First-principles data

CsRbH2Te2 [P21/m], 2/2 superlattice / GGA-PBEsol / reciprocal of the direction-averaged inverse hole effective mass: 0.684 m_e